Formula & Symmetry & Case & Theory & Remark & Result \\
\hline
trigonal BaZnO$_{2}$ & P3$_{1}$21, trigonal & missing O atom (VO) & r2SCAN with HSE06 band edges & further charges may be stable & ZPL (h⁺ capture at q = +1) 2.01 eV; Franck–Condon shift for hole capture at charge +1 1.01 eV; average vibrational quantum for hole capture by a center of charge +1 35 meV; lower bound on the HR factor for hole capture at charge +1 28.6; classical activation energy for non-radiative capture of a hole by the defect with charge +1 0.25 eV; emission peak energy for radiative hole capture in charge state +1 1.01 eV \\
orthorhombic PtSi$_{2}$ & Pnnm, orthorhombic & - & r²SCAN & - & position of the reflectivity dip 730 nm; dip reflectance 30 % \\